First-principles data

* Co2 La2 O7 in I-4: HSE06 hybrid DFT calculated smallest direct gap 0.75 eV
* HgZnSi2As4 in I-4: r²SCAN+rVV10 largest eigenvalue of κ_lat (r2SCAN, phonon BTE, T = 300 K) 5.10 W m-1 K-1
* ZnAl4As4Se in R3m: r2SCAN meta-GGA mean Bader basin volume V_Bader of Zn 15.3 Å³, mean Bader basin volume V_Bader of Al 7.3 Å³, mean Bader basin volume V_Bader of As 37.9 Å³, mean Bader basin volume V_Bader of Se 32.4 Å³
* In1 Sc1 Y1 in P4/nmm: r²SCAN+SOC V/N 27.0 Å^3/atom
* Al1 H8 La1 Li2 in P-1: HSE06 hybrid DFT calculated smallest direct gap 2.81 eV, calculated Eg (with SOC) 2.64 eV
* ScFe2RuC in P4/mmm: r2SCAN meta-GGA average Sc Bader charge 1.54 e, average Fe Bader charge 0.15 e, average Ru Bader charge -0.49 e, average C Bader charge -1.36 e
* Ca3(BO3)As in P63/mmc, holes: r²SCAN+SOC Seebeck coefficient α for a doping density of 1e+18/cm³ at 300 K 651 uV/K, Seebeck coefficient α for a doping density of 1e+19/cm³ at 300 K 456 uV/K, Seebeck coefficient α for a doping density of 1e+20/cm³ at 300 K 287 uV/K, Seebeck coefficient α for a doping density of 1e+21/cm³ at 300 K 158 uV/K
* europium(II) iodide in Pnma: r²SCAN+rVV10 hole effective mass along the b axis 46 m_0
* C1 Si13 in I-4m2: r2SCAN meta-GGA E_f 0.13 eV/atom
* Se2 Sn3 Te1 in P-3m1, started as P3m1: SOGGA (remark: doubtful: it includes the strain energy of another functional's geometry) total energy with respect to the P-3m1 structure -0.06 meV atom⁻¹
* H6 K1 Li1 Rb1 Rh1 in P3m1: PET-OMAD-S (machine-learned potential) frequency of the lowest Γ-point optical mode (negative values denote imaginary frequencies) 63.01 cm^-1
* Ag1 Cu1 In2 S8 Sn2 in Imm2, at 300 K: r2SCAN meta-GGA single-grain lattice thermal conductivity κl (a axis, 100 nm grain) 1.1 W m-1 K-1, κL ∥ b (within one 100 nm grain) 0.86 W m-1 K-1, κL ∥ c (within one 100 nm grain) 1.0 W m-1 K-1
* MgIrAsO6 in P-31c, (10-10) surface, ending in AsO2 (out of IrAsO4) over IrO2 (out of IrAsO4) and Mg2O4: r2SCAN meta-GGA WF 6.48 eV
* Co1 La2 Si1 in P21/m: r2SCAN meta-GGA number of 5d electrons per lanthanum atom in filled states 2.2, La 5d-band center vs. EF (occupied states) -1.78 eV, number of 4f electrons per lanthanum atom in filled states 0.2, La 4f-band center vs. EF (occupied states) -1.34 eV, number of 3d electrons per cobalt atom in filled states 7.9, Co 3d-band center vs. EF (occupied states) -1.63 eV
* (110)-oriented ordered HgSe0.5Te0.5 surface in Pmn21, 8.0 Å film: r2SCAN meta-GGA surface EA 4.22 eV
* karrooite (magnesium dititanate) in Cmcm, Al_Mg: the study of a defect in HSE06 (with r²SCAN's lattice and size correction) HSE06 energy separation between the deepest defect level and the nearest band edge 0.45 eV, aluminum donor binding energy below the conduction band edge with the HSE06 hybrid functional 0.45 eV
* MgIrGa in I4mm: r2SCAN meta-GGA average Mg Bader charge 1.61 e, average Ir Bader charge -1.67 e, average Ga Bader charge 0.06 e
* Cu1 Mn1 Se2 Te1 Tl1 in P21/m: r2SCAN meta-GGA shortest Cu–Se bond length 2.43 Å, shortest Mn–Se bond length 2.53 Å, shortest Cu–Te bond length 2.62 Å, shortest Tl–Se bond length 3.24 Å
* Ni2 Pr2 Sn1 in Immm: r2SCAN meta-GGA Pr 5d partial density of states at the Fermi level per eV per Pr atom 0.82, Ni 3d partial density of states at the Fermi level per eV per Ni atom 0.47, Sn 5s partial density of states at the Fermi level per eV per Sn atom 0.037, Sn 5p partial density of states at the Fermi level per eV per Sn atom 0.38
* TlBiS2 in R-3m, self-trapped electron: r²SCAN+rVV10 (remark: no self-trapped carrier was found) polaron binding energy 0.00 eV
* La3RuAl3Sn2 in P-62m: r2SCAN meta-GGA N(EF) 0.44 per eV per atom
* M'-type lutetium tantalate, -0.75% biaxial strain in the (010) plane: HSE06+BSE (remark: doubtful) lowest direct exciton binding energy 1.091 eV, optical gap (lowest bright exciton) 5.227 eV, threshold energy for strong absorption (10 per micrometer) 5.293 eV, reflectance at 589 nm 14.14 %, refractive index at 589 nm 2.206
* ZrOS in P213: r²SCAN+SOC split-off energy Δso 0.11 eV, magnitude of the valence-band spin splitting 0.00 meV, conduction-electron spin splitting 23 meV
* Cr1 In1 Na2 O4 in P2/m: r²SCAN+U number of 2p electrons per oxygen atom in filled states 5.1, O 2p-band center vs. VBM (occupied states) -2.50 eV
* Mo1 O14 Pr2 Te4 in P-1: r2SCAN meta-GGA mean Bader basin volume V_Bader of Pr 16.6 Å³, mean Bader basin volume V_Bader of Mo 11.3 Å³, mean Bader basin volume V_Bader of Te 19.8 Å³, mean Bader basin volume V_Bader of O 15.7 Å³
* monoclinic zirconia in P21/c, N_O–Al_Zr center: PBE0 binding energy of the complex for (Al_Zr–N_O)^{3+} from Al_Zr^{-} + N_O^{4+} (> 0 is attractive) 2.92 eV, binding energy of the complex for (Al_Zr–N_O)^{2-} from Al_Zr^{-} + N_O^{-} (> 0 is attractive) -0.31 eV
* YTaN2 in R-3m: PET-OMat-S (machine-learned potential) frequency of the lowest Γ-point optical mode (negative values denote imaginary frequencies) 118.4 cm^-1
* Co1 Ru5 Ta2 in I4/mmm, at 1.5 GPa: HSE06 hybrid DFT V/N 13.8 Å^3/atom
* Rb2PbNpS4 in P2/m: r²SCAN+rVV10 spacing between the uppermost valence band and the next one of like spin 0.20 eV
* Ag1 Pd5 Sc2 in Pbam: r2SCAN meta-GGA real relative permittivity (n² − k²) at 633 nm 21, ε″(633 nm) 32
* Mo1 Nb12 Sn3 in Pmmm: r2SCAN meta-GGA unscreened plasma frequency 2.67 eV, Fermi-surface rms average of vF 2.49 ×10⁵ m/s, electrical resistivity times electron MFP 18.6 ×10⁻¹⁶ Ω m², lowest plasma frequency ωp 2.44 eV, maximum plasma frequency 2.84 eV, best-axis ρλ 17.5 ×10⁻¹⁶ Ω m²
* Au1 La1 Si1 in P-6m2: r2SCAN meta-GGA unscreened plasma frequency 3.02 eV, Fermi-surface rms average of vF 3.26 ×10⁵ m/s, electrical resistivity times electron MFP 22.9 ×10⁻¹⁶ Ω m², lowest plasma frequency ωp 2.34 eV, maximum plasma frequency 3.31 eV, best-axis ρλ 21.8 ×10⁻¹⁶ Ω m²